{"compound": "MnRuO4", "space_group": "No. 109", "system": "at 300 K", "method": "r²SCAN+U", "frequency below which heat is carried (50%) [cm-1]": 103, "frequency below which heat is carried (90%) [cm-1]": 229}
{"compound": "K7BaY2B15O30", "space_group": "R32", "system": "Be on B's site, site 9d at 0.75 0 0, in the growth that favours it most", "method": "r²SCAN with HSE06 band edges", "remark": "further charges may be stable", "formation energy with Fermi level at valence band top (charge 0) [eV]": 1.26, "formation energy with Fermi level at valence band top (charge -1) [eV]": 3.69}
{"compound": "LaPtSbO6", "space_group": "P312", "system": "-0.8% biaxial strain in the (0001) plane", "method": "r²SCAN", "strain normal to the (0001) plane [%]": 0.999}
{"compound": "tetragonal CsPb2Cl5", "method": "r²SCAN+rVV10", "electron density of states mass [m_e]": 1.3, "effective density of conduction states at 300 K [per cm³]": 3.9e+19, "distance to the next conduction band [eV]": 0.05, "hole mass [m_e]": 3.0, "hole density of states mass [m_e]": 9.8, "effective density of valence states at 300 K [per cm³]": 7.7e+20}
{"compound": "Sr2Sb2O2S3", "space_group": "C2/m", "system": "electrons", "method": "HSE06+SOC", "Seebeck coefficient at 300 K (doping 1e+18 per cm³) [μV/K]": -468, "Seebeck coefficient at 300 K (doping 1e+19 per cm³) [μV/K]": -278, "Seebeck coefficient at 300 K (doping 1e+20 per cm³) [μV/K]": -133, "Seebeck coefficient at 300 K (doping 1e+21 per cm³) [μV/K]": -32}
{"compound": "LaScSi", "space_group": "No. 139", "method": "the RPA on formation and cohesion (on r²SCAN's orbitals)", "formation energy by the RPA [eV per atom]": -0.63}
{"compound": "Sc3Zn2Ga", "space_group": "P-3m1", "system": "-0.8% biaxial strain in the (0001) plane", "method": "r²SCAN", "lowest optical phonon at the zone centre (negative if imaginary) [cm⁻¹]": 102.2}
{"compound": "Ga3AlP2Sb2", "space_group": "No. 156", "method": "PET-OMAD-S (machine-learned potential)", "energy of formation [eV/atom]": -0.19}
{"compound": "B3AlN4", "space_group": "No. 8", "method": "r²SCAN", "volume [Å³/atom]": 7.4}
{"compound": "Mg2TiO4", "space_group": "C2/m", "method": "PBEsol", "volume [Å³/atom]": 11.6}
{"compound": "FeAsS", "space_group": "No. 14", "system": "at 600 K", "method": "r²SCAN", "lattice thermal conductivity (a) [W/(m K)]": 14, "lattice thermal conductivity (b) [W/(m K)]": 14, "lattice thermal conductivity (c) [W/(m K)]": 14}
{"compound": "CsOH", "space_group": "No. 62", "system": "H self-interstitial, in the growth that favours it most", "method": "r²SCAN with HSE06 band edges", "formation energy with Fermi level in mid gap [eV]": 0.33}
{"compound": "Hf4Pd7Ga6", "space_group": "Im-3m", "method": "r²SCAN", "energy of formation [eV/atom]": -0.68}
{"compound": "Ti4MoCu3", "space_group": "No. 123", "method": "EAM (force field)", "lowest optical phonon at the zone centre (negative if imaginary) [cm⁻¹]": 88.97}
{"compound": "Mg3Zn3GeSe8", "space_group": "No. 12", "method": "PBEsol", "lowest optical phonon at the zone centre (negative if imaginary) [cm⁻¹]": -80.78}
{"compound": "Rb2AsF5", "space_group": "No. 107", "method": "PBEsol", "remark": "without LO-TO splitting", "top optical phonon [cm-1]": 600}